Formula, Space group, Theory, Result
GeSb4Se4, P-3m1, HSE06, conventional cell volume 266.2 Å³; number of formula units Z 1
ScMn2BC, Cmcm, r2SCAN, conventional cell volume (Z = 4) 217.6 Å³